Simulation summary

formula & symmetry & case & functional & remark & result \\
\hline
Ge$_{3}$Pt$_{2}$RuSc$_{3}$ & Amm2 & - & r2SCAN meta-GGA & - & DOS at E$_{F}$ 0.49 per eV per atom \\
Ba$_{3}$Bi$_{7}$Pd$_{2}$ & Cmmm & - & r²SCAN+rVV10 & - & ε$_{2}$ at 0.5 eV excluding the intraband (Drude) term 54; ε$_{2}$ at 0.75 eV excluding the intraband (Drude) term 38; ε$_{2}$ at 1 eV excluding the intraband (Drude) term 32; ε$_{2}$ at 1.25 eV excluding the intraband (Drude) term 30; ε$_{2}$ at 1.5 eV excluding the intraband (Drude) term 23; ε$_{2}$ at 2 eV excluding the intraband (Drude) term 17 \\
Y2NiPt & P21/m & - & r2SCAN meta-GGA & - & unscreened intraband plasma energy 3.58 eV; lowest bare plasma energy over all polarisations 2.83 eV; energy of the lowest plasmon mode 13.10 eV; −ε′/ε″ (633 nm) 0.12; total solar absorptance of an opaque surface 42 %; fraction of daylight transmitted by a 10-nm-thick film 27 % \\
Ca$_{2}$CuIr$_{3}$Sn$_{4}$ & P$\bar{4}$m2 & Ir-193 Mossbauer data & r2SCAN meta-GGA & - & mean isomer shift δ with respect to metallic iridium 0.23 mm/s \\
Cs4Mg2SnSi & Amm2 & - & r2SCAN meta-GGA & - & K$_{0}$ 12 GPa \\
AlO$_{3}$Rb$_{3}$ & C2/m & conduction electrons & HSE06+SOC & - & peak relaxation-time-normalized power factor at room temperature 2.6 ×10¹⁰ W/(m K² s); peak relaxation-time-normalized power factor at 600 K 7.2 ×10¹⁰ W/(m K² s); peak relaxation-time-normalized power factor at 900 K 13 ×10¹⁰ W/(m K² s) \\
NbCoAs & Pnma & - & r2SCAN meta-GGA & - & electronic density of states near the Fermi level (within about 0.4 eV) 0.727 states/eV per atom \\
In$_{2}$SSe$_{2}$ & C2/m & two-dimensional (2D) nanosheet, N = 2 layers & DFT-LDA & - & cleavage energy E$_{cl}$ 0.16 J/m² \\
Mg$_{8}$Pd$_{2}$Sn$_{3}$ & Cmmm & - & r2SCAN meta-GGA & - & electronic density of states near the Fermi level (within about 0.4 eV) 0.297 states/eV per atom \\
CoP$_{2}$Zr$_{6}$ & P$\bar{6}$2m & - & r2SCAN meta-GGA & - & ε$_{2}$ at 0.5 eV excluding the intraband (Drude) term 73; ε$_{2}$ at 0.75 eV excluding the intraband (Drude) term 48; ε$_{2}$ at 1 eV excluding the intraband (Drude) term 33; ε$_{2}$ at 1.25 eV excluding the intraband (Drude) term 35; ε$_{2}$ at 1.5 eV excluding the intraband (Drude) term 34; ε$_{2}$ at 2 eV excluding the intraband (Drude) term 20 \\
Na2AuNpO6 & C2/m & - & r²SCAN shifted to the HSE06 gap & - & calculated absorption onset energy minus bandgap 0.25 eV; optical absorption edge at 10 μm⁻¹ (direct transitions only) 3.33 eV; absorption coefficient at 589 nm from direct transitions 0.00 per μm; ideal solar conversion efficiency of a 0.5 micron thick PV cell without phonon-assisted absorption 15.0 % \\
monoclinic Sm$_2$MgPtO$_6$ & No. 14 & - & HSE06 hybrid DFT & 4f levels left out & calculated VBM–CBM gap 3.90 eV \\
LiNb$_{3}$O$_{8}$ & Cmcm & substitutional C on the O site, 4c site (0, 0.79, 0.25) & r²SCAN with HSE06 band edges & - & charge-state transition level (3+/4+) referenced to the VBM 2.70 eV \\
ZnSnP14 & Pnma & - & r²SCAN+SOC & The undoped crystal's own electrons and holes change the coefficient by 10 μV/K or more up to 10¹⁸ per cm³ at 900 K, and the second set's often at heavier doping and lower temperature too. Those values hang on the gap, and on giving electrons and holes the same relaxation time. r2SCAN usually makes a gap too narrow. In the DFT code and without spin-orbit coupling, HSE06 gives these bands a gap of 1.88 eV & intrinsic Seebeck coefficient along the a axis at 900 K -9 uV/K; intrinsic Seebeck coefficient along the b axis at 900 K -576 uV/K; thermoelectric power of the undoped crystal parallel to the c axis at 900 K -164 uV/K \\
Ba2HgO2Br2 & C2/m & +1.2% uniaxial strain along [001] & r²SCAN+D4 & - & calculated VBM–CBM gap 3.95 eV \\
AlFe$_{2}$Ni$_{5}$ & I4/mmm & - & r2SCAN meta-GGA & - & ε$_{2}$ at 0.5 eV excluding the intraband (Drude) term 58; ε$_{2}$ at 0.75 eV excluding the intraband (Drude) term 43; ε$_{2}$ at 1 eV excluding the intraband (Drude) term 41; ε$_{2}$ at 1.25 eV excluding the intraband (Drude) term 33; ε$_{2}$ at 1.5 eV excluding the intraband (Drude) term 29; ε$_{2}$ at 2 eV excluding the intraband (Drude) term 24 \\